| Compound | Symmetry | Case | Functional | Electronic density of states near the Fermi level (within about 0.4 eV) [states/eV per atom] |
|---|---|---|---|---|
| HfNb3CN2 | C2 | Si substituting for C, 1 in 5 | HSE | 0.324 |